DFT results

Calculations on MgZnSe2 (Pnma) with r²SCAN+rVV10 shifted to the HSE06 gap yield a direct-transition absorption onset at α = 1 × 10⁴ cm⁻¹ of 3.23 eV, a theoretical onset–gap separation (E_onset − E_gap) of 0.10 eV, a direct-transition absorption onset at α = 10 × 10⁴ cm⁻¹ of 4.04 eV, an α_dir(589 nm) of 0.00 per μm and a theoretical maximum power conversion efficiency of a 0.5 μm thick solar cell from direct absorption of 2.6 %.